DFT results

NaFe2F6 (Pc) was studied in r²SCAN+U, where its conventional cell volume equals 230.2 Å³, its number of formula units Z equals 2 and its volume per atom equals 12.79 Å³.